Simulation summary

We ran r2SCAN+rVV10 on amorphous Si61K30Mg9 oxide (remark: a learned potential made the glass; the cells have voids) and found that its density is 2.30 g/cm³.